Computed values

Q: What does PBEsol+DMFT give for MoTlOCl4 in C2, monoclinic?
A: The maximum PM-phase persistent d-shell moment is 0.897 μ_B and the largest instantaneous d-shell magnetic moment is 1.716 μ_B.

Q: What does DFT-HSE06 give for Lu-site Ce in fergusonite lutetium niobate in C2/c, monoclinic?
A: The (+/0) donor level above the valence band is 2.88 eV and the (+/0) donor level below the conduction band is 2.35 eV.

Task: estimate the DFT-PBEsol result for Mn2GaGe in Fm-3m, cubic.
Answer: volume per atom 12 Å³ per atom

Task: estimate the r2SCAN+rVV10 with HSE06 band edges result for S-site F in AsS2 in P2_1, monoclinic (under growth conditions most conducive to the defect, on the 2a site at (0.32, 0.51, 0.44)) (remark: further charges may be stable).
Answer: energy of defect formation with the Fermi level at the gap centre 1.11 eV

Task: estimate the r2SCAN+rVV10 result for CsNa2InBr6 in R3, rhombohedral.
Answer: volume per atom 33 Å³ per atom

Task: estimate the vdW-DF2 result for antiperovskite Sr3PbO (under biaxial strain of +2% in the (110) plane, other dimensions fixed).
Answer: lowest zone-center optical phonon frequency (negative if imaginary) 50.21 cm-1

Task: estimate the Boltzmann equation in PET-MAD, on a structure that the potential relaxed and DFT didn't, with Zn's mass set to 24.3 result for MgZnSiO4 in Imma, orthorhombic (temperature: 300, grain: 20, mass of: Zn, mass: 24.3).
Answer: average κL at 300 K (MLIP, BTE, one element's mass modified) 18.35 W/(m·K), κL along the highest-κL direction with one element's mass modified (BTE, MLIP, 300 K) 18.88 W/(m·K), smallest principal value of the MLIP-based BTE lattice thermal conductivity tensor at 300 K with the mass of one element artificially altered 17.49 W/(m·K), κ_lat anisotropy (max/min) at 300 K from the phonon BTE using an ML potential, with mass substitution on one element 1.08, average κL at 300 K without isotope scattering (MLIP, BTE, one element's mass altered) 18.67 W/(m·K) and phonon ⟨Γ/ω⟩ at 300 K (MLIP, BTE, modified mass for one element) 1.42 %

Q: What does DFT-HSE06 give for Sr2RuIrO6 in R-3, rhombohedral?
A: The theoretical lowest direct bandgap is 0.85 eV.

Task: estimate the HSE06 with spin–orbit coupling result for electron transport in Cu2WO4 in P-1, triclinic (remark: The electrons are so heavy that they may hop rather than move in bands, which the calculation assumes).
Answer: Seebeck coefficient at 300 K and a carrier concentration of 1e+18 cm⁻³ -702 uV/K, Seebeck coefficient at 300 K and a carrier concentration of 1e+19 cm⁻³ -503 uV/K, Seebeck coefficient at 300 K and a carrier concentration of 1e+20 cm⁻³ -306 uV/K and Seebeck coefficient at 300 K and a carrier concentration of 1e+21 cm⁻³ -117 uV/K

Q: What does DFT-r2SCAN give for the Mg2Cd3S4Se (100) surface in Imm2, orthorhombic (8.2-Å-thick slab)?
A: The surface energy σ is 0.5 J m-2.

Q: What does r2SCAN+rVV10 with HSE06 band edges give for CaCd2Sb2(0001) deposited on radium fluoride (111)?
A: The Ev(CaCd2Sb2) - Ev(RaF2) is 6.03 eV and the Ec(CaCd2Sb2) - Ec(RaF2) is -1.19 eV.

Q: What does DFT-r2SCAN give for Y4TiN4 in I4/m, tetragonal (remark: the magnetic order is undecided)?
A: The magnetic moment is 0.0 Bohr magnetons per atom.